{"compound": "Cd(0001) [P6_3/mmc] on top of AlN(0001)A [P6_3mc], fit 3", "method": "r2SCAN+rVV10", "remark": "this method failed a lab check: work of separation", "work of separation [J m-2]": 1.63}
{"compound": "Sr3Se2S", "space_group": "Immm", "method": "r2SCAN+rVV10", "elastic shear modulus [GPa]": 32.5, "Young modulus [GPa]": 79.8, "ν": 0.23, "crystallographic density Dx [g/cc]": 4.27, "incompressibility K [GPa]": 49.0, "elastic anisotropy index Aᵁ": 0.64}
{"compound": "GaMnMo2N", "space_group": "P4/mmm", "method": "r2SCAN meta-GGA", "average QTAIM charge of Mo [e]": 0.60, "average QTAIM charge of Mn [e]": 0.71, "average QTAIM charge of Ga [e]": -0.27, "average QTAIM charge of N [e]": -1.63}
{"compound": "BiCuPdS3", "space_group": "P212121", "method": "r2SCAN + spin-orbit coupling", "energy separation of the spin-split valence bands [meV]": 0.00, "conduction-band spin splitting [meV]": 86}